K$_{2}$LiAgTiS$_{4}$ [P1] by DFT-PBEsol -> volume of the conventional unit cell (18 atoms) 428.3 Å³
Y$_{2}$Ni$_{8}$SnGe [Immm] by DFT-r2SCAN -> conventional cell volume 344.9 Å³, number of formula units Z 2
Ca$_{2}$MgRh$_{2}$ [Immm] by DFT-r2SCAN -> unit cell volume (Z = 2) 212.9 Å³
rhombohedral perovskite BiAlO$_{3}$ by r2SCANh -> volume of the unit cell (hexagonal axes) 331.8 Å³, number of formula units Z 6
inverse spinel Mn$_{2}$FeO$_{4}$ [Imma] by r2SCAN+U -> conventional cell volume 312.8 Å³, number of atoms in the cell 28
NiSeS [P2$_{1}$/c] by PET-OMat-S (machine-learned potential) -> volume of the conventional unit cell 195.6 Å³, number of formula units Z 4
beta-molybdenum trioxide by r2SCAN+U -> unit cell volume (16 atoms) 210.7 Å³, volume per atom 13.17 Å³
Mg2STe [P3m1] by PET-OMat-S (machine-learned potential) -> unit cell volume 113.4 Å³, number of atoms in the cell 4
SrSc$_{2}$SnO$_{6}$ [R32] by MACE-MPA-0 (machine-learned potential) -> volume of the conventional unit cell (hexagonal axes, 30 atoms) 403.4 Å³
Bi2Te3 [R-3m] by PET-OMAD-S+D3(BJ) (machine-learned potential) -> unit cell volume (hexagonal axes) 473.2 Å³, number of formula units Z 3
YAgS$_{2}$ [C2/m] by DFT-r2SCAN -> unit cell volume (16 atoms) 374.7 Å³
Ta$_{2}$ZrWC$_{3}$ [R3m] by DFT-PBEsol -> unit-cell volume (hexagonal axes) 258.5 Å³, number of atoms in the cell 21